FeCo<sub>6</sub>Ni<sub>2</sub> (space group Immm)
functional: PBEsol
remark: another spin order may be lower
magnetic moment: 13.45 μB/formula unit

Ba<sub>4</sub>V<sub>7</sub>O<sub>16</sub> (space group I-43m)
functional: PBE+U
remark: another spin order may be lower
magnetic moment: 10.99 μB/formula unit

Cu<sub>9</sub>O<sub>2</sub>(SeO<sub>3</sub>)<sub>4</sub>Cl<sub>6</sub> (space group P1)
functional: r²SCAN+U
magnetic moment: 0.00 μB/formula unit

K<sub>3</sub>In<sub>2</sub>Te<sub>4</sub> (space group P-1)
functional: r2SCAN
magnetic moment: 0.00 μB/formula unit

L12 Fe<sub>3</sub>Pt (space group Pm-3m)
functional: revPBE
magnetic moment: 8.69 μB/formula unit

TaCo2In (space group Fm-3m)
functional: r2SCAN
magnetic moment: 2.0 μB/formula unit

Sc<sub>2</sub>ON (space group I4<sub>1</sub>/amd)
functional: PBEsol
magnetic moment: 0.00 μB/formula unit

U<sub>2</sub>NiGe<sub>2</sub> (space group C2/m)
functional: r2SCAN
magnetic moment: 0.00 μB/formula unit

MnFeSiO<sub>4</sub> (space group Pnma)
functional: r²SCAN+U+rVV10
magnetic moment: 0.00 μB/formula unit

Ti<sub>2</sub>CrGa<sub>2</sub> (space group P4/mbm)
functional: optB86b-vdW
remark: another spin order may be lower
magnetic moment: 1.38 μB/formula unit

Cd(BH<sub>4</sub>)<sub>2</sub> (space group I4<sub>1</sub>/acd)
functional: r²SCAN+rVV10
magnetic moment: 0.00 μB/formula unit

Ba2MnThSe5 (space group Cmc21)
functional: r²SCAN+rVV10
magnetic moment: 0.00 μB/formula unit

Gd3TiO6 (space group R-3)
functional: r²SCAN+U
magnetic moment: 0.00 μB/formula unit

CaPtGe<sub>3</sub> (space group I4mm)
functional: r2SCAN
magnetic moment: 0.00 μB/formula unit

MoCo<sub>3</sub> (space group Pmmn)
functional: optPBE-vdW
remark: another spin order may be lower
magnetic moment: 1.34 μB/formula unit

Co<sub>2</sub>Ni<sub>7</sub>Pt<sub>2</sub> (space group C2/m)
functional: r2SCAN
magnetic moment: 9.79 μB/formula unit

SrScPt (space group P4/nmm)
functional: r2SCAN
magnetic moment: 0.00 μB/formula unit

AlBSO<sub>6</sub> (space group P1)
functional: HSE06
magnetic moment: 0.00 μB/formula unit

Ti2AlC MAX phase (space group P63/mmc)
functional: r2SCAN
magnetic moment: 0.00 μB/formula unit

Pr<sub>3</sub>CBr<sub>5</sub> (space group C2/m)
functional: r²SCANh
remark: 4f moments left out
magnetic moment: 0.00 μB/formula unit

NiPtSn (space group P2<sub>1</sub>/m)
functional: r2SCAN
magnetic moment: 0.05 μB/formula unit

Ba<sub>2</sub>BiVO<sub>6</sub> (space group Pm)
functional: r2SCAN
remark: another spin order may be lower
magnetic moment: 0.57 μB/formula unit

Li<sub>2</sub>Ca<sub>2</sub>MgSn<sub>2</sub>Te<sub>6</sub> (space group R3m)
functional: r2SCAN
magnetic moment: 0.00 μB/formula unit

orthorhombic La<sub>2</sub>TiO<sub>5</sub>
functional: r2SCAN
magnetic moment: 0.00 μB/formula unit